Simulation summary

[r2SCAN+rVV10] Co5Rh (space group P4/mmm, tetragonal): unit-cell volume = 68.11 Å³, number of formula units Z = 1, volume per atom = 11.35 Å³
[r2SCAN] cubic Sc2O3: unit-cell volume = 951.2 Å³, number of atoms in the cell = 80